DFT results

* Ca4ZrTiNb2O12 (space group P-1): r2SCAN meta-GGA cell volume V (20 atoms) 243.6 Å³